DFT results

DFT (r2SCAN) gives tetragonal barium lead chloride BaPbCl$_{4}$ (space group P4/mmm, No. 123) a cell volume V (6 atoms) of 184.4 Å³ and a volume per atom of 30.73 Å³.

DFT (PBEsol) predicts that tetragonal barium niobium tin oxide Ba$_{3}$Nb$_{2}$SnO$_{9}$ (space group P4/mmm, No. 123) has a unit cell volume of 205.9 Å³ and a number of atoms in the cell of 15.